Calculated properties

Compound, Symmetry, Method, Result
LaCuNb₂O₇, "P4/mmm, #123", r²SCAN, conventional cell volume 176.1 Å³; number of atoms in the cell 11
LaBiPdS₅, "Pca2₁, #29", r²SCAN+rVV10, conventional cell volume (Z = 4) 701.8 Å³; volume per atom 21.93 Å³
HfSnPtS₆, "P312, #149", vdW-DF, conventional cell volume (Z = 1) 218.0 Å³; volume per atom 24.22 Å³
RhCuH₂, "R3̄m, #166", r²SCAN, conventional cell volume (hexagonal axes) 94.20 Å³; number of atoms in the cell 12; volume per atom 7.850 Å³